Computed values

1. tetragonal ordered Ga0.5Al0.5P in P-4m2, #115, H_{i}: the study of a defect in DD-RSH-CAM (on r2SCAN's structures) DD-RSH-CAM acceptor ionisation energy of the defect, measured from the valence band edge 1.33 eV, depth of the deepest CTL from the closest band edge (DD-RSH-CAM functional) 1.07 eV, interstitial H donor level below the CBM (DD-RSH-CAM) 1.07 eV